{"compound": "BeCdTe2", "space_group": "I-42d, tetragonal", "system": "temperature: 300, mass of: Cd, mass: 200.6", "method": "Boltzmann equation in the hybrid HSE06, with Cd's mass set to 200.6", "orientationally averaged κ_ph at T = 300 K from the BTE with HSE06 force constants and an artificial mass for one element [W m-1 K-1]": 5.21, "largest principal value of the HSE06 BTE lattice thermal conductivity tensor at 300 K after mass substitution on one element [W m-1 K-1]": 5.43, "HSE06 Boltzmann-transport lattice thermal conductivity κ_l along the poorest-conducting direction at 300 K after mass substitution on one element [W m-1 K-1]": 4.78, "lattice thermal conductivity anisotropy ratio κ_max/κ_min at 300 K (BTE, HSE06, one element's mass changed)": 1.14, "average isotopically pure lattice thermal conductivity at 300 K (BTE, HSE06, atomic mass of one element changed) [W m-1 K-1]": 5.33, "mean relative phonon linewidth at 300 K (BTE, HSE06, one element's mass changed) [%]": 0.90}